| formula | space group | system | theory | remark | result |
|---|---|---|---|---|---|
| Zr3IrGa5 | P-62m | (10-10) surface, 11.5 Å film | r2SCAN | - | mean nearest-neighbour distance 2.615 Å; z_max − z_min of the slab's atomic positions 10.14 Å; smallest interatomic separation 2.520 Å |
| Pb3Hg2S4Se | I-4m2, #119 | in the Cd3Hg2S4Se lattice | revTPSS | doubtful | electron effective mass m* 0.52 mₑ |
| BaSiBO4F | P2_1/c, #14 | - | r2SCAN | - | calculated band gap 6.06 eV |
| potassium scandium niobium chloride (KScNb6Cl18) | R3, #146 | - | r2SCAN | - | potassium electric field gradient (Vzz) -0.07 ×10²¹ V/m²; EFG asymmetry (K) 0.00; modulus of the potassium nuclear quadrupole coupling e²Qq/h 0.102 MHz; max. NQR freq. (K) 0.051 MHz; scandium electric field gradient (Vzz) -0.23 ×10²¹ V/m²; EFG asymmetry (Sc) 0.00 |